First-principles data

| compound | symmetry | case | functional | result |
|---|---|---|---|---|
| LaMnGe$_3$ | I4mm, #107 | - | r2SCAN | field gradient Vzz (La) 2.10 ×10²¹ V/m²; field gradient's asymmetry (La) 0.18; quadrupole coupling size (La) 10.5 MHz; highest NQR line (La) 2.23 MHz; field gradient Vzz (Mn) -1.19 ×10²¹ V/m²; field gradient's asymmetry (Mn) 0.46 |
| SrRh$_6$Ge$_4$ | P$\bar{6}$m2, #187 | - | r2SCAN | interband ε2 (3 eV) 14; interband ε2 (5 eV) 7.8 |
| ZrNb$_2$ | P6$_3$/mmc, #194 | - | r2SCAN | interband ε2 (0.5 eV) 112; interband ε2 (0.75 eV) 62; interband ε2 (1 eV) 49; interband ε2 (1.25 eV) 42; interband ε2 (1.5 eV) 39; interband ε2 (2 eV) 31 |
| MgAlCrS$_4$ | Imma, #74 | - | r2SCAN+SOC | magnetic anisotropy constant 0.023 MJ/m³; magnetic anisotropy energy 0.019 meV per magnetic atom |
| WVS3Se | Imm2, orthorhombic | As_{S} defect (site 2 of 3), 1 in every 12 substituted | r2SCAN | density of states within about 0.4 eV of the Fermi level 0.237 states/eV per atom; spin polarisation near the Fermi level 16.07 %; net spin moment of the cell 4.35 μB; largest spin moment on one atom 1.091 μB |
| ruthenarsenite (RuAs) | - | - | r2SCAN | resistivity times mean free path along worst axis 61.7 ×10⁻¹⁶ Ω m² |
| Ru2CrSn | Fm-3m | (110) surface, ending in Ru2CrSn over Ru2CrSn | r2SCAN | outer atoms move out from slab middle (Ru) -0.13 Å; outer atoms move out from slab middle (Cr) -0.10 Å; outer atoms move out from slab middle (Sn) 0.25 Å |
| LaNi$_2$Sb$_2$ | P4/nmm, #129 | recoil-free γ-ray resonance absorption by antimony-121 | r2SCAN | mean isomer shift against InSb 1.24 mm/s |
| Ca3Al2N4 | P212121 | - | HSE06 | calculated band gap 3.4 eV |
| KSb(SO$_4$)$_2$ | P2$_1$/c, #14 | - | r2SCAN | mean Bader basin volume (K) 19.5 Å³; mean Bader basin volume (Sb) 19.0 Å³; mean Bader basin volume (S) 3.6 Å³; mean Bader basin volume (O) 15.8 Å³ |
| Pb$_4$AtI$_7$ | Cm, #8 | - | r2SCAN | hole mass (harmonic mean over directions) 0.884 m_e |
| Ag$_2$CdGeO$_4$ | I$\bar{4}$, #82 | - | r2SCAN | net magnetic moment 0.0 μB per atom |